First-principles data

Compound  Symmetry  Functional  Remark  Result
Au₂Si  Fm3̄m, no. 225  PET-OMat-S (machine-learned potential)  -  volume of the unit cell (12 atoms) 221.6 Å³
Na2TiIrO6  P21/c  r2SCAN+U  -  volume of the unit cell (20 atoms) 216.8 Å³
PdIn  P3m1, no. 156  DFT (PBE)  -  volume of the unit cell 79.94 Å³; number of atoms in the cell 4
Zn3Cu  Pmmm  PET-OMAD-S (machine-learned potential)  -  volume of the unit cell (4 atoms) 52.10 Å³
MgScCu₂  Immm, no. 71  HSE06 hybrid DFT  -  volume of the unit cell 131.9 Å³; number of formula units Z 2
MnNi₂As  P4/mmm, no. 123  r2SCAN meta-GGA  -  volume of the unit cell 48.81 Å³; number of formula units Z 1
Ti₂TaGe₃  P2/m, no. 10  DFT (PBEsol)  -  volume of the unit cell 93.85 Å³; number of formula units Z 1
Mg₂Zn₃CdO₆  Cm, no. 8  DFT (PBEsol)  -  volume of the unit cell (24 atoms) 300.9 Å³
Zr2Ru3NiGe3  Amm2  HSE06 hybrid DFT  -  volume of the unit cell 277.2 Å³; number of formula units Z 2
SnCd4S4Se  R3m  rev-vdW-DF2  doubtful  volume of the unit cell (hexagonal axes) 645.6 Å³; number of formula units Z 3
TiSnO₃  I4/m, no. 87  r2SCAN meta-GGA  -  volume of the unit cell (Z = 8) 575.6 Å³; volume per atom 14.39 Å³
Fe₂WO₆  I4₁/amd, no. 141  DFT (PBE)  -  volume of the unit cell 650.5 Å³; number of atoms in the cell 36